Calculated properties

We ran HSEsol on silver beryllium tin telluride (Ag2BeSnTe4) (I-4) and found that its unit cell volume (Z = 2) is 467.2 Å³.
We ran r2SCAN on Ca3CrN3 (Cmcm) and found that its unit cell volume (28 atoms) is 431.8 Å³.
We ran r2SCAN on the La-Ni-Zn compound LaNi2Zn4 (P42/mnm) and found that its unit cell volume (14 atoms) is 219.8 Å³ and its volume per atom is 15.70 Å³.
We ran r2SCAN on TlInSe2 (R-3m) and found that its unit cell volume (hexagonal axes, 12 atoms) is 327.1 Å³.
When HfZrSe4 (Pmmn) is calculated with PBE, the unit cell volume is 288.9 Å³ and the number of formula units Z is 2.
When cesium thallium arsenide (Cs3TlAs2) (Ibam) is calculated with r2SCAN+rVV10, the unit cell volume (Z = 4) is 965.5 Å³.
We ran PBEsol on HfSiO4 (C2/m) and found that its unit cell volume is 287.2 Å³ and its number of formula units Z is 4.
We ran r2SCAN on the In-Y-Li compound InY6Li (P-6m2) and found that its unit cell volume (Z = 1) is 235.8 Å³.
We ran PET-OMAD-S (machine-learned potential) on ScAl3N4 (Pm-3m) and found that its unit cell volume is 73.40 Å³ and its number of formula units Z is 1.
When CsLiLa2Se4 (Cmcm) is calculated with r2SCAN+rVV10, the unit cell volume is 989.8 Å³ and the number of formula units Z is 4.
When the La-Pt-Sn compound La3PtSn (Pnma) is calculated with r2SCAN+rVV10, the unit cell volume (Z = 4) is 615.2 Å³.
When the Hf-Ru-Al compound Hf2RuAl3 (R-3m) is calculated with N12, the unit cell volume (hexagonal axes) is 296.7 Å³ and the number of formula units Z is 3.
We ran r2SCAN on Cd3SbI3 (Pm) and found that its unit cell volume is 291.2 Å³ and its number of formula units Z is 1.
We ran PBE on the Ag-In compound Ag3In (P-6m2) and found that its unit cell volume (4 atoms) is 78.10 Å³.
We ran SevenNet-0 (machine-learned potential) on tantalum niobium oxide (TaNbO4) (Cmmm) and found that its unit cell volume is 145.7 Å³ and its number of formula units Z is 2.
We ran r2SCAN on the Sr-Mg-Sn compound SrMgSn (Pnma) and found that its unit cell volume (12 atoms) is 355.6 Å³ and its volume per atom is 29.63 Å³.